DFT results

According to DFT-r2SCAN, Sr2LaRuO6 in No. 2 has a calculated VBM–CBM gap of 1.0 eV.

According to DFT-HSE06, a slab model of the (11-20) surface of Y2PtTe (ca. 12 Å thick, in the ordered crystal's own setting) has a calculated VBM–CBM gap of 0.0 eV.

At the DFT-HSE06 level, LiMnI4 in No. 10 shows a calculated VBM–CBM gap of 0.0 eV.

According to DFT-HSE06, In2Si2O7 (indium disilicate) in No. 227 (+3.6% [001]/[110] shear strain) has a calculated VBM–CBM gap of 3.8 eV.